We ran DFT-r2SCAN on Zn3HgS4 (Pmn2_1) and found that its E_hull is 16 meV atom⁻¹, its atomisation energy per atom is 2.87 eV/atom, its ρ is 5.19 g cm⁻³ and its ΔH_f (incl. SOC) is -0.784 eV/atom.

We ran r2SCAN+rVV10 on Rb3OI (P6_3/mmc) and found that its E_hull is 0.0 meV atom⁻¹, its atomisation energy per atom is 2.75 eV/atom, its ρ is 3.87 g cm⁻³ and its ΔH_f (incl. SOC) is -1.389 eV/atom.

We ran r2SCAN+U on FeTlFr2O4 (I-4) and found that its E_hull is 32 meV atom⁻¹, its ρ is 7.55 g cm⁻³ and its ΔH_f (incl. SOC) is -1.370 eV/atom.

When WMnSrRaO6 (F-43m) is calculated with r2SCAN+U, the E_hull is 29 meV atom⁻¹ and the ρ is 7.80 g cm⁻³.

We ran r2SCAN+rVV10 on HgBHS (R3m) and found that its E_hull is 74 meV atom⁻¹, its atomisation energy per atom is 3.35 eV/atom, its ρ is 6.41 g cm⁻³ and its ΔH_f (incl. SOC) is -0.232 eV/atom.

We ran DFT-r2SCAN on Cu3La3As4 (I-43d) and found that its E_hull is 106 meV atom⁻¹, its atomisation energy per atom is 4.53 eV/atom and its ρ is 7.16 g cm⁻³.

We ran r2SCAN+U on Ce6RuBr10 (P-1) (remark: One compound that might be among its lowest competing phases, Ce3RuBr3 (structure by analogy, space group P2_1/m, with 14 atoms in its primitive cell), went uncalculated, so the energy above the hull may be too low) and found that its E_hull is 0.0 meV atom⁻¹.

When Cd2Ba2As2O (P6_3/mmc) is calculated with r2SCAN+rVV10, the E_hull is 0.0 meV atom⁻¹, the atomisation energy per atom is 3.69 eV/atom and the ρ is 6.20 g cm⁻³.

We ran DFT-r2SCAN on CsAsP2O8 (R-3) and found that its E_hull is 0.0 meV atom⁻¹, its atomisation energy per atom is 4.81 eV/atom and its ρ is 3.78 g cm⁻³.

We ran r2SCAN+rVV10 on CsTlSiTeSe2 (C2/m) and found that its E_hull is 35 meV atom⁻¹, its atomisation energy per atom is 3.39 eV/atom, its ρ is 5.20 g cm⁻³ and its ΔH_f (incl. SOC) is -0.727 eV/atom.

When IrRhCl6 (C2) is calculated with r2SCAN+rVV10, the E_hull is 0.0 meV atom⁻¹, the atomisation energy per atom is 3.52 eV/atom, the ρ is 4.80 g cm⁻³ and the ΔH_f (incl. SOC) is -0.861 eV/atom.

When C6H12Cl2HgN4O3 (P-1) is calculated with r2SCAN+rVV10, the E_hull is 158 meV atom⁻¹, the atomisation energy per atom is 4.23 eV/atom, the ρ is 2.65 g cm⁻³ and the ΔH_f (incl. SOC) is -0.468 eV/atom.

We ran DFT-r2SCAN on Ni3Ta2Se8 (Pbam) and found that its E_hull is 0.0 meV atom⁻¹, its atomisation energy per atom is 4.54 eV/atom, its ρ is 6.92 g cm⁻³ and its ΔH_f (incl. SOC) is -0.689 eV/atom.

When Eu3Sb5O12 (I-43m) is calculated with DFT-r2SCAN, the E_hull is 14 meV atom⁻¹, the atomisation energy per atom is 4.81 eV/atom, the ρ is 6.43 g cm⁻³ and the ΔH_f (incl. SOC) is -2.143 eV/atom.

We ran DFT-r2SCAN on Sr2ScTaO6 (Fm-3m) and found that its E_hull is 20 meV atom⁻¹, its atomisation energy per atom is 6.74 eV/atom, its ρ is 6.23 g cm⁻³ and its ΔH_f (incl. SOC) is -3.481 eV/atom.

We ran r2SCAN+rVV10 on C16H14N2O3S2 (P-1) and found that its E_hull is 232 meV atom⁻¹, its atomisation energy per atom is 5.02 eV/atom and its ρ is 1.54 g cm⁻³.